First-principles data

According to r²SCAN+rVV10 shifted to the HSE06 gap, C₁₄H₁₅ClN₂ (P2₁) has an index of refraction at 31° to the a-axis for a wavelength of 589 nm of 1.65, a RI at 589 nm (along b) of 1.72 and a refractive index at 589 nm at 38° to the c axis of 1.84.

According to r²SCAN+U shifted to the HSE06 gap, MnZn₂SbO₆ (P1) has an index of refraction at 64° to the a-axis for a wavelength of 589 nm of 2.02, a refractive index at 589 nm at 8° to the c axis of 2.19 and an index of refraction at 27° to the a-axis for a wavelength of 589 nm of 2.23.